Computed values

We ran DFT (LDA) on Zn substituting for In in InGa2AlP4 in Pm (1 in 4) (remark: doubtful: it includes the strain energy of another functional's geometry) and found that its substitution energy E<sub>sub</sub> is 0.43 eV. When a Li dopant on a Zn site in cubic zinc peroxide (1-in-16 replacement) is calculated with PBEsol+D3(BJ) (remark: doubtful: it includes the strain energy of another functional's geometry), the substitution energy E<sub>sub</sub> is -0.57 eV. We ran PET-OMat-S (machine-learned potential) on a Ru dopant on an Ir site in Ir<sub>4</sub>Ba<sub>3</sub>Ge<sub>4</sub> in I-42m (1-in-12 replacement) and found that its substitution energy E<sub>sub</sub> is 0.42 eV. We ran vdW-DF-cx on a Pb dopant on an As site in Sb<sub>2</sub>AsS<sub>2</sub> in C2/m (1-in-6 replacement) (remark: doubtful: it includes the strain energy of another functional's geometry) and found that its substitution energy E<sub>sub</sub> is 0.94 eV. We ran DFT (LDA) on an I dopant on a Se site in rock-salt tin selenide in Fm-3m (1-in-16 replacement) (remark: doubtful: it includes the strain energy of another functional's geometry) and found that its substitution energy E<sub>sub</sub> is 0.61 eV. When a Bi dopant on a Ru site in 4H-barium ruthenate (1-in-8 replacement) is calculated with DFT-r2SCAN, the substitution energy E<sub>sub</sub> is 1.32 eV. We ran DFT-r2SCAN on a Cd dopant on a Zn site in ZnCaBaS<sub>3</sub> in Cmcm (1-in-6 replacement) and found that its substitution energy E<sub>sub</sub> is 0.53 eV. We ran DFT-PBEsol on a Co dopant on a Ni site in Al<sub>5</sub>Ni<sub>2</sub>Nb in C2/m (1-in-8 replacement) and found that its substitution energy E<sub>sub</sub> is 0.04 eV.